Q: What does SevenNet-l3i5 (machine-learned potential) give for NiPtSi2 (Pm)?
A: The conventional cell volume (Z = 4) is 218.9 Å³.

Q: What does SevenNet-0 (machine-learned potential) give for SnPbO3 (R3c)?
A: The conventional cell volume (hexagonal axes) is 423.8 Å³, the number of formula units Z is 6 and the volume per atom is 14.13 Å³.

Q: What does DFT-r2SCAN give for NiIn (P63/mmc)?
A: The conventional cell volume is 69.29 Å³ and the number of formula units Z is 2.

Task: estimate the PET-MAD-S 1.6 (machine-learned potential) result for SbAl4N2As3 (I-4m2).
Answer: conventional cell volume 357.4 Å³ and number of formula units Z 2

Task: estimate the DFT-HSE06 result for Ni2CoAl3 (P3m1).
Answer: conventional cell volume 78.12 Å³ and number of atoms in the cell 6

Q: What does DFT-r2SCAN give for ZrTi3N4 (Cmmm)?
A: The conventional cell volume is 162.7 Å³ and the number of formula units Z is 2.

Task: estimate the PET-OMAD-S (machine-learned potential) result for ordered Sn0.25Si0.25Ge0.5 (P3m1).
Answer: conventional cell volume (4 atoms) 98.89 Å³

Q: What does r²SCAN+rVV10 give for CuNi4Se5 (Pnma)?
A: The conventional cell volume is 1322 Å³, the number of atoms in the cell is 80 and the volume per atom is 16.53 Å³.

Task: estimate the PBE+D3(BJ) result for BN (F-43m).
Answer: conventional cell volume 46.95 Å³ and number of formula units Z 4

Q: What does DFT-r2SCAN give for AlSrSbTe4 (P2/c)?
A: The conventional cell volume (Z = 2) is 509.7 Å³ and the volume per atom is 36.41 Å³.

Q: What does r²SCAN+rVV10 give for SnAuLa (F-43m)?
A: The conventional cell volume is 333.4 Å³ and the number of formula units Z is 4.

Q: What does DFT-r2SCAN give for Ag2CdGeTe2S2 (C2)?
A: The conventional cell volume (16 atoms) is 433.6 Å³ and the volume per atom is 27.10 Å³.